According to r²SCAN+U, Li₂FeGeO₄ in Pmn2₁ has a hole effective mass along the b axis of 24 m₀.

According to r²SCAN+U, HfTaVO₆ in P4₂nm has an effective mass of holes in the a–b plane of 12 m₀ and a c-axis hole mass m_h,c of 29 m₀.

At the r2SCAN meta-GGA level, Na5EuTaP4 in Cc shows a m* of holes at 3° from the normal to (001) of 28 m₀.

At the r2SCAN meta-GGA level, SrNi₂S₄ in P2₁/m shows a hole effective mass along the b axis of 3.5 m₀, a hole effective mass at 14 degrees from the direction perpendicular to the bc plane of 3.9 m₀ and an effective mass of holes at 14° to the c-axis of 6.0 m₀.

At the r²SCAN+U level, MgNiPdO₄ in Imma shows an a-axis hole effective mass of 0.72 m₀ and a hole effective mass along the b axis of 35 m₀.

At the r²SCAN+rVV10 level, K₂BaHgSb₂ in Pmc2₁ shows an a-axis hole effective mass of 0.25 m₀, a c-axis hole mass m_h,c of 0.79 m₀ and a hole effective mass along the b axis of 20 m₀.

At the r2SCAN meta-GGA level, Na₃AgCl₄ in I4/mmm shows an effective mass of holes in the a–b plane of 0.53 m₀.

According to r²SCAN+rVV10, GaNb₄Te₈ in R3m has an effective mass of holes in the a–b plane of 4.8 m₀ and a c-axis hole mass m_h,c of 1.9 m₀.

At the r²SCAN+rVV10 level, CuZn₂AlTe₄ in I4̄2m shows an effective mass of holes in the a–b plane of 0.57 m₀ and a c-axis hole mass m_h,c of 0.55 m₀.

According to r²SCAN+rVV10, AgGaAt4 in I-4 has an effective mass of holes in the a–b plane of 1.0 m₀ and a c-axis hole mass m_h,c of 1.0 m₀.

According to r²SCAN+U+rVV10, nickel(III) fluoride in P2/m has an a-axis hole effective mass of 5.1 m₀ and a hole effective mass along the b axis of 5.1 m₀.

According to r²SCAN+rVV10, C₁₀H₉NO₃S in P1̄ has a hole effective mass m_h* at 23° from the b* axis of 2.4 m₀, a hole effective mass m_h* at 7° to the [11̄1] axis of 9.5 m₀ and a hole effective mass m_h* at 28° to the [101̄] axis of 36 m₀.

At the r2SCAN meta-GGA level, barium hexagallate in P6₃mc shows an effective mass of holes in the a–b plane of 2.9 m₀.

At the r2SCAN meta-GGA level, K₄Ag₃O₆ in C2/m shows a c-axis hole mass m_h,c of 1.3 m₀ and a hole effective mass along the b axis of 19 m₀.

At the r²SCAN+rVV10 level, In₂SeS₂ in I4₁md shows an effective mass of holes in the a–b plane of 3.5 m₀ and a c-axis hole mass m_h,c of 4.5 m₀.

According to r²SCAN+U, CeCrZrO₆ in P4₂nm has an effective mass of holes in the a–b plane of 3.7 m₀ and a c-axis hole mass m_h,c of 38 m₀.

According to r2SCAN meta-GGA, LuAlCO in P63mc has an effective mass of holes in the a–b plane of 0.65 m₀ and a c-axis hole mass m_h,c of 3.4 m₀.

At the r²SCAN+rVV10 level, AgScCl₄ in C2/m shows a hole effective mass along the b axis of 1.2 m₀, an effective mass of holes at 17° to the c-axis of 1.8 m₀ and a hole effective mass at 17 degrees from the direction perpendicular to the bc plane of 4.9 m₀.

According to r2SCAN meta-GGA, wolframite-type scandium orthoniobate has a m* of holes at 9° from the normal to (001) of 2.4 m₀, a hole effective mass along the b axis of 3.1 m₀ and a hole effective mass m_h* at 9° from [100] of 5.5 m₀.

At the r²SCAN+rVV10 level, C13H20O5 in P21 shows a hole effective mass m_h* at 5° from [100] of 13 m₀ and a hole effective mass along the b axis of 33 m₀.

At the r²SCAN+rVV10 level, Ge₂As₂Se₅ in P3̄m1 shows an effective mass of holes in the a–b plane of 0.25 m₀ and a c-axis hole mass m_h,c of 0.77 m₀.

At the r2SCAN meta-GGA level, sphene (calcium titanosilicate) in C2/c shows a hole effective mass at 4 degrees from the direction perpendicular to the bc plane of 1.8 m₀, an effective mass of holes at 4° to the c-axis of 3.8 m₀ and a hole effective mass along the b axis of 9.2 m₀.

At the r2SCAN meta-GGA level, KAg₂PtF₈ in P1̄ shows a m* of holes at 17° from the normal to (001) of 4.5 m₀, a hole effective mass m_h* at 19° from the b* axis of 9.3 m₀ and a hole effective mass m_h* at 12° from [100] of 32 m₀.

At the r²SCAN+rVV10 level, C₁₀H₁₁BrO₂ in P2₁ shows an effective mass of holes at 2° to the c-axis of 1.2 m₀, a hole effective mass at 2 degrees from the direction perpendicular to the bc plane of 3.5 m₀ and a hole effective mass along the b axis of 5.9 m₀.